Simulation summary

r2SCAN meta-GGA gives LaFeAsO (P4/nmm) a principal component of the electric field gradient at the arsenic site of -2.47 ×10²¹ V/m², an As quadrupolar asymmetry parameter η_Q of 0.22, an unsigned quadrupole coupling constant (QCC) of As of 18.6 MHz, a highest zero-field quadrupole resonance frequency of the As nuclei of 9.36 MHz, a principal component of the electric field gradient at the oxygen site of 0.96 ×10²¹ V/m² and an O quadrupolar asymmetry parameter η_Q of 0.57.